Task: estimate the HSE06 with spin–orbit coupling result for AgCu2NbSe4 [P-42m].
Answer: undoped conductivity over relaxation time (900 K) 2.8e-05 ×10¹⁸ per Ω m s

Task: estimate the DFT-r2SCAN result for AuPb3 on ZnO(000-1).
Answer: interface energy 0.72 J/m²

Q: What does DFT-r2SCAN give for BaSr2Pd9 [No. 166]?
A: The energy of formation is -0.53 eV/atom.

Q: What does DFT-r2SCAN give for Ca2P2S6 [No. 14] (temperature: 300 K)?
A: The lattice thermal conductivity (a) is 1.4 W/(m K), the lattice thermal conductivity (b) is 1.4 W/(m K) and the lattice thermal conductivity (c) is 1.2 W/(m K).

Task: estimate the DFT-r2SCAN result for Re4Si7 [No. 8].
Answer: states at the Fermi level per eV per atom of its element (Re 5d) 0.034 and states at the Fermi level per eV per atom of its element (Si 3p) 0.005

Task: estimate the DFT-r2SCAN result for Hf3Ti3C2N4 [No. 99].
Answer: lattice constant a 3.120 Å and lattice constant c 13.44 Å

Q: What does DFT-r2SCAN give for the 193Ir Mössbauer spectrum of Ca2Mg3Ir [P63/mmc]?
A: The isomer shift against Ir metal (Ir) is 0.47 mm/s.

Q: What does HSE06 with spin–orbit coupling give for mobile holes (h⁺) in GaF2 [No. 15]?
A: The Seebeck coefficient at 300 K (doping 1e+18 per cm³) is 601 μV/K, the Seebeck coefficient at 300 K (doping 1e+19 per cm³) is 403 μV/K, the Seebeck coefficient at 300 K (doping 1e+20 per cm³) is 214 μV/K and the Seebeck coefficient at 300 K (doping 1e+21 per cm³) is 58 μV/K.

Task: estimate the DFT-PBEsol result for the (1 0 2) LuCoC surface [No. 131].
Answer: work function 3.76 eV

Task: estimate the r2SCAN+rVV10 result for BiAlSe [No. 11] (temperature: 300 K).
Answer: lattice thermal conductivity (a) 0.76 W/(m K), lattice thermal conductivity (b) 6.4 W/(m K) and lattice thermal conductivity (c) 2.0 W/(m K)

Task: estimate the DFT-r2SCAN result for the 193Ir Mössbauer effect in VIrCuGa [No. 216].
Answer: isomer shift against Ir metal (Ir) 0.93 mm/s and quadrupole splitting (Ir) 0.00 mm/s

Q: What does DFT-r2SCAN give for Pd2CuGe [Cmcm]?
A: The resistivity times mean free path along worst axis is 12.1 ×10⁻¹⁶ Ω m².

Task: estimate the r2SCAN+rVV10 result for the (1 0 0) Al2TeSe2 surface [No. 9] (remark: may be polar).
Answer: surface energy 0.58 J/m2

Q: What does DFT-r2SCAN give for SrMg2ZnGa [No. 107]?
A: The interband ε2 (0.5 eV) is 33, the interband ε2 (0.75 eV) is 19, the interband ε2 (1 eV) is 19, the interband ε2 (1.25 eV) is 18, the interband ε2 (1.5 eV) is 19 and the interband ε2 (2 eV) is 16.

Q: What does DFT-r2SCAN give for RhPtZnAl [No. 99]?
A: The mean Bader charge (Rh) is -1.28 e, the mean Bader charge (Pt) is -1.43 e, the mean Bader charge (Zn) is 0.55 e and the mean Bader charge (Al) is 2.16 e.

Task: estimate the DFT-r2SCAN result for the (10-11) Mg4PdPt2Ag surface [No. 166] (Mg-terminated, with Pt, Mg and Pd beneath).
Answer: work function 3.60 eV